r2SCAN+rVV10 gives SrHf4S8 in C2/m a shortest Hf–S distance of 2.52 Å and a shortest Sr–S distance of 2.96 Å. r2SCAN+U predicts that Cs2CaPu3O12 in P-1 has a shortest Pu–O distance of 1.84 Å, a shortest Ca–O distance of 2.31 Å and a shortest Cs–O distance of 3.32 Å. DFT-r2SCAN predicts that VRh6Ir2 in C2/m has a shortest Rh–Ir distance of 2.62 Å, a dNN(Rh–Rh) of 2.63 Å and a shortest V–Ir distance of 2.63 Å. DFT-r2SCAN gives V3Ir4Zn in P4/mmm a shortest V–Ir distance of 2.57 Å and a shortest Ir–Zn distance of 2.68 Å. DFT-r2SCAN predicts that MgTiCu2 in Fm-3m has a shortest Mg–Cu distance of 2.65 Å and a shortest Ti–Cu distance of 2.65 Å. r2SCAN+rVV10 predicts that Ba2ZnPuS5 in Cmc21 has a shortest Zn–S distance of 2.26 Å, a shortest Pu–S distance of 2.61 Å and a shortest Ba–S distance of 3.06 Å. DFT-r2SCAN gives TaCoRh in P63/mmc a shortest Ta–Co distance of 2.45 Å and a dNN(Rh–Rh) of 2.65 Å. DFT-r2SCAN predicts that calcite-type InBO3 has a shortest B–O distance of 1.38 Å and a shortest In–O distance of 2.17 Å.